DFT results

Formula; Symmetry; System; Functional; Remark; Result
Se1 Ta2; P4/nmm; under uniaxial strain of -1.6% in the [110] direction; r2SCAN+D3(BJ); -; lowest optical phonon at the zone centre (negative if imaginary) 41.46 cm⁻¹
Hf1 S5 Se1 Sn2; Cm; under uniaxial strain of -3% in the [001] direction; r2SCAN+D3(BJ); -; lowest optical phonon at the zone centre (negative if imaginary) 38.51 cm⁻¹
Al2SSe2; Cc; -1% biaxial strain in the (010) plane; PBEsol; -; "lowest optical phonon at the zone centre (negative if imaginary) 66.62 cm⁻¹; mean electronic relative permittivity 5.889; long-wavelength refractive index (mean over directions) 2.427"
Zr4S5Te3; P3m1; -; r2SCAN+D3(BJ); -; lowest optical phonon at the zone centre (negative if imaginary) 14.49 cm⁻¹
O5 Sr2 Y2; C2/m; with the lattice vectors of Sr2Sc2O5; MACE-MPA-0 (machine-learned potential); -; lowest optical phonon at the zone centre (negative if imaginary) -81.40 cm⁻¹
Ag1 Ga2 Sb1 Se2; I-4m2; -; PET-MAD-S 1.6 (machine-learned potential); -; "lowest optical phonon at the zone centre (negative if imaginary) 38.30 cm⁻¹; mean lattice thermal conductivity at 300 K 2.589 W/(m K); lattice thermal conductivity across the c axis at 300 K 3.227 W/(m K); mean lattice thermal conductivity at 300 K with a single isotope of each element 2.613 W/(m K)"
Cl4 K1 O2 Rb1 Ru1; I-4m2; -; r2SCAN; doubtful: two programs disagree under PBEsol; lowest optical phonon at the zone centre (negative if imaginary) -130.4 cm⁻¹
Cd1 Ir5; P4/mmm; -; PBEsol; -; lowest optical phonon at the zone centre (negative if imaginary) 65.50 cm⁻¹
NbAu2Ag; P4/mmm; -; HSE06; -; lowest optical phonon at the zone centre (negative if imaginary) 73.55 cm⁻¹
Ta3 W2; C2/m; -; SevenNet-0 (machine-learned potential); -; lowest optical phonon at the zone centre (negative if imaginary) 60.09 cm⁻¹
Hf1 S3 Se1 Zr1; Pm; uniaxially strained by +2% along [001], zero transverse strain; PET-OMat-S+D3(BJ) (machine-learned potential); -; lowest optical phonon at the zone centre (negative if imaginary) 63.18 cm⁻¹
Al4 Ga1 N5; I4/m; -; PET-MAD-S 1.6 (machine-learned potential); -; lowest optical phonon at the zone centre (negative if imaginary) 231.5 cm⁻¹
Hf1 Se4 Ti1; P2/m; +2% biaxial (100) strain at constant perpendicular cell length; r2SCAN+D3(BJ); -; lowest optical phonon at the zone centre (negative if imaginary) -49.57 cm⁻¹
Al2 Be1 Se1 Te3; P1; -; r2SCAN; -; "lowest optical phonon at the zone centre (negative if imaginary) 78.43 cm⁻¹; mean electronic relative permittivity 6.770; long-wavelength refractive index (mean over directions) 2.602"
Ca2 Mg1 S3; P-3m1; -; vdW-DF3-opt2; -; lowest optical phonon at the zone centre (negative if imaginary) 129.0 cm⁻¹
CrC; Cmcm; -; PET-OMat-S (machine-learned potential); -; lowest optical phonon at the zone centre (negative if imaginary) 155.7 cm⁻¹
Al3 Co2 Rh1; Cmmm; -; r2SCAN; -; lowest optical phonon at the zone centre (negative if imaginary) 156.0 cm⁻¹
O6 Os2 Sr1; P-31m; biaxially strained by +1.5% in the (0001) plane; r2SCAN; -; lowest optical phonon at the zone centre (negative if imaginary) 101.8 cm⁻¹
Cd2 Mg1 Te5 Zn2; I-4m2; -; PBEsol; -; lowest optical phonon at the zone centre (negative if imaginary) 30.03 cm⁻¹
Mg1 Te1; R-3m; -; r2SCAN+D3(BJ); -; "lowest optical phonon at the zone centre (negative if imaginary) 63.04 cm⁻¹; mean lattice thermal conductivity at 300 K 7.357 W/(m K); lattice thermal conductivity across the c axis at 300 K 10.25 W/(m K); lattice thermal conductivity along the c axis at 300 K 1.573 W/(m K); mean lattice thermal conductivity at 300 K with a single isotope of each element 7.582 W/(m K)"
Mg1 O2 Zn1; R3m; at 4 GPa; PBEsol; -; "lowest optical phonon at the zone centre (negative if imaginary) 111.0 cm⁻¹; mean electronic relative permittivity 3.867; long-wavelength refractive index (mean over directions) 1.966"
Mo2 Nb1; Cmcm; -; SevenNet-l3i5 (machine-learned potential); -; lowest optical phonon at the zone centre (negative if imaginary) 118.4 cm⁻¹
Co1 Ge2 Ir3; P-6m2; -; PET-OMat-S (machine-learned potential); -; lowest optical phonon at the zone centre (negative if imaginary) -63.07 cm⁻¹
S4 Se6 Sn3 Ti2; Cm; -; rVV10; -; lowest optical phonon at the zone centre (negative if imaginary) -42.82 cm⁻¹